Simulation summary

hexagonal K6InTe4Cl (P63mc, No. 186) by r²SCAN+rVV10 and r²SCAN -> thin-film piezo coefficient e31f (max.) 0.25 C/m², maximum energy harvesting figure of merit 0.78 GPa